DFT results

We ran r²SCAN on V2Fe3Ge3 in P-31m and found that its volumetric mass density is 7.18 g/cm³, its E_coh is 4.46 eV per atom and its DOS at E_F is 0.356 per eV per atom.